DFT results

With r2SCAN+rVV10, we obtain for C9H10NO9Sm (P-1) (remark: 4f levels left out) an energy above hull of 120 meV/atom and a density of 2.35 g/cm³.

Calculations on Mn$_{2}$HfAsP (P4/nmm, No. 129) with PBEsol+DMFT yield a largest lasting moment of a d shell in the paramagnet of 2.729 μB and a largest instantaneous moment of a d shell of 3.089 μB.

With r2SCAN+rVV10 with HSE06 band edges, we obtain for Co substituting for Zn in AlZn$_{2}$CuTe$_{4}$ (I$\bar{4}$2m, No. 121) a transition level above valence band (0/-1) of 1.29 eV and a transition level below conduction band (0/-1) of 0.97 eV.

With r2SCAN, we obtain for Zn$_{5}$IrY$_{6}$ (Cmmm, No. 65) a resistivity times mean free path along worst axis of 23.8 ×10⁻¹⁶ Ω m².

With r2SCAN, we obtain for PtCaAs$_{2}$ (P2/m, No. 10) an electrons per atom (filled shells, Pt 5d) of 9.0, a band centre from the Fermi level (filled shells, Pt 5d) of -3.86 eV, an electrons per atom (filled shells, As 4s) of 1.7, a band centre from the Fermi level (filled shells, As 4s) of -11.48 eV, an electrons per atom (filled shells, As 4p) of 3.8 and a band centre from the Fermi level (filled shells, As 4p) of -3.70 eV.

With an optimally tuned hybrid (PBE-based, with a spin-orbit correction), we obtain for CdGe$_{2}$O$_{5}$ (P$\bar{1}$, No. 2) a theoretical excess of the least direct gap over the band gap, by the optimally tuned hybrid of 0.15 eV.

Calculations on RbIr(PO4)2 (R-3) with r2SCAN yield a states at the Fermi level of 0.20 per eV per atom.

With r2SCAN+rVV10, we obtain for Ga$_{2}$TeSe$_{2}$ (Cc, No. 9) (300 K) a lattice thermal conductivity within one 100 nm grain (a) of 1.7 W/(m K), a lattice thermal conductivity within one 100 nm grain (b) of 1.4 W/(m K) and a lattice thermal conductivity within one 100 nm grain (c) of 2.2 W/(m K).

With PBEsol, we obtain for TaRhGe (F-43m) a bulk modulus of 202 GPa.

Calculations on AlAg$_{5}$Mg$_{6}$ (Immm, No. 71) with r2SCAN yield a colour CIELAB (L*) of 92, a colour CIELAB (a*) of -1, a colour CIELAB (b*) of -1 and a colour CIELAB (C*) of 2.

Calculations on PrTl$_{3}$S$_{3}$ (P2$_{1}$/m, No. 11) with r2SCAN+rVV10 shifted to the HSE06 gap (remark: 4f levels left out) yield a theoretical onset above band gap of 0.50 eV, an onset of direct absorption at 10 per μm of 2.77 eV, a direct absorption at 589 nm of 0.097 per μm and an efficiency of an ideal solar cell 0.5 μm thick by direct absorption of 13.2 %.

Calculations on ScAgP$_{2}$Se$_{6}$ (P$\bar{3}$1c, No. 163) with r2SCAN+rVV10 yield a layer thickness between outermost nuclei of 3.51 Å, a layer strain when freed of 0.0 %, a layer spacing in the crystal of 6.71 Å and a shortest contact between layers of 3.82 Å.

With r2SCAN, we obtain for ReNa$_{3}$O$_{5}$ (P3$_{1}$21, No. 152) an electron Frohlich coupling of 12.4, a hole Frohlich coupling of 23.5 and a mean longitudinal polar phonon of 40 meV.

Calculations on P63/mmc Mo2GaC(0001) on P-4m2 AlGaAs2(112) [zincblende (110)] with r2SCAN+rVV10 yield a shortest distance across of 2.48 Å and an interface dipole of 0.49 eV.

Calculations on MnHfGe (Pnma, No. 62) with r2SCAN yield a bulk modulus of 129 GPa.

Calculations on CoFe$_{3}$ (Cmcm, No. 63) with r2SCAN + spin-orbit coupling yield an orbital moments (spins along b, Co) of 0.065 μB and an orbital moments (spins along c, Co) of 0.065 μB.